Compound  Space group  Method  Intrinsic S at T = 900 K (DOS scattering model) [μV/K]
copper titanium sulfide Cu<sub>4</sub>TiS<sub>4</sub>  I-42m  r2SCAN + SOC  -542
wurtzite CdTe  P63mc  HSE06 + SOC  -742